compound & space group & system & theory & remark & result \\
\hline
TaWIr$_{2}$ & Pmmm & - & r2SCAN & - & 450 nm reflectance 57 %; 550 nm reflectance 54 %; 633 nm reflectance 50 %; 650 nm reflectance 49 % \\
Li$_{3}$Ga(BO$_{3}$)$_{2}$ & P-1 & n-type carriers & HSE06+SOC & - & S at carrier concentration 1e+18 cm⁻³ and T = 900 K -578 μV K⁻¹; S at carrier concentration 1e+19 cm⁻³ and T = 900 K -380 μV K⁻¹; S at carrier concentration 1e+20 cm⁻³ and T = 900 K -192 μV K⁻¹; S at carrier concentration 1e+21 cm⁻³ and T = 900 K -54 μV K⁻¹ \\
Sn2Cu2Pr & P4/nmm & - & r2SCAN & - & N_5d(E$_{F}$) of Pr in states/(eV·Pr atom) 0.56; N_3d(E$_{F}$) of Cu in states/(eV·Cu atom) 0.10; N_5s(E$_{F}$) of Sn in states/(eV·Sn atom) 0.050; N_5p(E$_{F}$) of Sn in states/(eV·Sn atom) 0.32 \\
triclinic CuWO$_{4}$ & - & (001) slab, O-terminated, with CuO beneath, from the bulk band edges & r2SCAN & - & E$_{vac}$ − E$_{VBM}$ 6.91 eV \\
Li3La3Pd2PtSi3 & Imm2 & on the lattice of Li3Sc3Pd2PtSi3 & PBEsol & doubtful: the gap is so narrow that the bands may be inverted & electron band mass 0.68 m0 \\
Cu$_{2}$GaBS$_{4}$ & I-4 & - & r2SCAN & - & minimum optical phonon frequency ω$_{min}$ at the Γ point (imaginary modes negative) 89.07 1/cm; κ$_{l}$,avg (300 K) 7.012 W m-1 K-1; lattice thermal conductivity perpendicular to the c axis at 300 K 6.755 W m-1 K-1; c-axis component of the lattice thermal conductivity tensor at 300 K 7.527 W m-1 K-1; mean κ$_{lat}$ of the monoisotopic crystal at T = 300 K 7.090 W m-1 K-1 \\
Bi$_{2}$Te$_{2}$S & P2$_{1}$/m & - & HSE06+SOC & - & intrinsic σ/τ along the most conductive axis at 300 K 0.29 ×10¹⁸ per Ω m s; intrinsic σ/τ along the most conductive axis at 600 K 4.4 ×10¹⁸ per Ω m s; intrinsic σ/τ along the most conductive axis at 900 K 15 ×10¹⁸ per Ω m s; undoped σ/τ along the second-best conducting axis at 300 K 0.075 ×10¹⁸ per Ω m s; undoped σ/τ along the second-best conducting axis at 600 K 0.99 ×10¹⁸ per Ω m s; undoped σ/τ along the second-best conducting axis at 900 K 2.9 ×10¹⁸ per Ω m s \\
RbMg2TlBi2 & P4mm & - & r²SCAN+rVV10 & - & d$_{NN}$(Mg–Bi) 2.95 Å; d$_{NN}$(Tl–Bi) 3.56 Å; d$_{NN}$(Rb–Bi) 3.62 Å \\
V$_{2}$Ni$_{6}$Rh & C2/m & - & r2SCAN & - & spectral width of the hyperbolic regime 0.00 eV; average interband ε₂ between 800 and 2500 nm 62 \\
URb2I5Cl & I4mm & - & r²SCAN+U & - & d$_{NN}$(U–Cl) 2.60 Å; d$_{NN}$(U–I) 3.02 Å; d$_{NN}$(Rb–I) 4.12 Å \\
Sc$_{3}$SeS$_{2}$ & Immm & (001) slab, terminated by half a layer of ScSe, with S beneath & r2SCAN & - & outward displacement of the outermost Sc atoms relative to the slab centre -0.40 Å; outward displacement of the outermost Se atoms relative to the slab centre 0.17 Å \\
Hf$_{5}$GaSn$_{3}$ & P6$_{3}$/mcm & - & r2SCAN & - & unscreened Drude plasma frequency ħω_p 3.11 eV; lowest unscreened intraband plasma energy over electric-field directions 2.37 eV; lowest volume plasmon energy E$_{p}$ 18.05 eV; solar absorptivity of the opaque material 48 %; T$_{vis}$ of a 10 nm film 23 %; spectral width of the hyperbolic regime 0.00 eV \\